C14H18N4 (space group Pc, no. 7); r2SCAN+rVV10 shifted to the HSE06 gap; zero-frequency electronic refractive index 1.81; high-frequency dielectric constant ε_∞ 3.28; optical constant n at 589 nm 1.88; birefringence in the long-wavelength limit 0.308; birefringence at 589 nm 0.380; Abbe value 14
Y4Co4Ga (space group C2/m, no. 12); r2SCAN; mean energy for a set of vacant lattice sites 1.75 eV
YSc2ZrN4 (space group R3m, no. 160); r2SCAN; E_f -2.06 eV/atom
Nb2Te (space group P4/nmm, no. 129); r2SCAN+rVV10; E_f -0.35 eV/atom
Hf2WMn3 (space group R-3m); r2SCAN; EFG tensor eigenvalue V_zz for Hf 1.54 ×10²¹ V/m²; EFG asymmetry parameter η at the Hf site 0.00; absolute value of eQV_zz/h at the hafnium nucleus 126 MHz; highest pure quadrupole resonance frequency of hafnium 27.0 MHz; EFG tensor eigenvalue V_zz for W 7.56 ×10²¹ V/m²; EFG asymmetry parameter η at the W site 0.00
Sr3CaTe4 (space group Cmmm); r2SCAN + spin-orbit coupling; undoped electrical conductivity over relaxation time along the a axis at 900 K 0.00012 ×10¹⁸ per Ω m s; undoped conductivity σ along lattice vector b divided by scattering time τ at 900 K 0.00012 ×10¹⁸ per Ω m s; conductivity-to-relaxation-time ratio (undoped, c direction, 900 K) 0.00012 ×10¹⁸ per Ω m s
ruarsite (RuAsS), electron transport; HSE06 + spin-orbit coupling; Seebeck coefficient (1e+18 cm⁻³ doping, 300 K) -569 μV K⁻¹; Seebeck coefficient (1e+19 cm⁻³ doping, 300 K) -372 μV K⁻¹; Seebeck coefficient (1e+20 cm⁻³ doping, 300 K) -186 μV K⁻¹; Seebeck coefficient (1e+21 cm⁻³ doping, 300 K) -72 μV K⁻¹
Ni2BiS (space group Pmma, no. 51), 2D slab, layer count 2; r2SCAN+rVV10; cleavage energy 0.51 J m-2
Mg2Au2Zn (space group Immm); r2SCAN; elastic shear modulus 22.6 GPa; elastic modulus 62.4 GPa; Poisson's ratio σ 0.38; density 9.12 g cm⁻³; bulk modulus B 82.0 GPa; universal anisotropy 1.9
Sn6As2TeSe3 (space group C2/m, no. 12); r2SCAN+rVV10; orbital-resolved DOS at E_F for Se 4p (eV⁻¹ per Se atom) 0.37
Dy4Co3Ga16 (space group P4/mmm); r2SCAN; DOS at the Fermi level 0.16 per eV per atom
ThCN (space group C2/m, no. 12); r2SCAN shifted to the HSE06 gap; calculated absorption threshold measured from the band-gap energy 0.70 eV; photon energy at which the direct absorption coefficient reaches 10 μm⁻¹ 3.93 eV; direct absorption coefficient at 589 nm 0.00 per μm; ideal PCE at 0.5 μm absorber thickness (direct transitions only) 3.0 %
KTbHgBr6 (space group P-31c, no. 163); r2SCAN+rVV10; splitting of the top two valence bands 0.00 eV
KBa2WO6 (space group P21/c, no. 14); r2SCAN; magnetic moment at the W site -0.04 Bohr magnetons
La3FeSb (space group Pm-3m, no. 221); r2SCAN+rVV10; La 5d PDOS per atom integrated over occupied states 2.3; band center ε_5d − E_F of occupied La states -2.25 eV; La 4f PDOS per atom integrated over occupied states 0.2; band center ε_4f − E_F of occupied La states -1.57 eV; Fe 3d PDOS per atom integrated over occupied states 7.0; band center ε_3d − E_F of occupied Fe states -2.03 eV
TiTaS4 (space group C2/m, no. 12); r2SCAN+rVV10; real permittivity ε′ at 633 nm 4.1; ε_2 at 633 nm 11
MgMn2B4 (space group Immm, no. 71); r2SCAN; bulk modulus K 170 GPa
cadmium metaborate (CdB2O4) (space group Cccm, no. 66); SCAN (remark: doubtful); hole conductivity effective mass (directional harmonic mean) 1.737 m₀
Mg2GaO2(BO3) (space group Pbam); r2SCAN; highest LO frequency of the IR-active modes 1403 cm⁻¹
SrMgBiF (space group P4/nmm, no. 129), temp. 600 K; r2SCAN+rVV10; lattice thermal conductivity (κ_l) along [100] 1.6 W/m-K; phonon thermal conductivity along b 1.6 W/m-K; lattice part of the thermal conductivity along c 0.99 W/m-K
disilicon dinitride oxide (Si2N2O) (space group Cmc21, no. 36), C atom occupying a N lattice site paired with a vacant N site (C(N)–Va(N)); HSE06 (remark: C_N–v_N(+1) can rearrange into a lower defect; C_N–v_N can rearrange into a lower defect; v_N can rearrange into a lower defect); E_bind for C(N)⁰ + Va(N)⁺¹ → (C(N)–Va(N))⁺¹ (positive means attraction) 0.22 eV
Cu5Ti5Ta4NbO25 (space group C2/m); r2SCAN; density 5.13 g cm⁻³; E_hull (compound itself excluded from the hull) 40 meV per atom; cohesive energy per atom 6.44 eV/atom
MgRu2Zn (space group P4mm); r2SCAN; ρλ along the worst axis 101 ×10⁻¹⁶ Ω m²
Ag2In2Se3S (space group C2, no. 5); HSE06 + spin-orbit coupling; intrinsic conductivity per unit relaxation time (σ/τ) along the best-conducting principal axis at T = 600 K 5.1e-05 ×10¹⁸ per Ω m s; intrinsic conductivity per unit relaxation time (σ/τ) along the best-conducting principal axis at T = 900 K 0.0043 ×10¹⁸ per Ω m s; relaxation-time-normalized conductivity at 600 K (undoped, second-highest principal value) 4.2e-05 ×10¹⁸ per Ω m s; relaxation-time-normalized conductivity at 900 K (undoped, second-highest principal value) 0.0037 ×10¹⁸ per Ω m s; relaxation-time-normalized conductivity at 600 K (undoped, third-highest principal value) 3.9e-05 ×10¹⁸ per Ω m s; relaxation-time-normalized conductivity at 900 K (undoped, third-highest principal value) 0.0035 ×10¹⁸ per Ω m s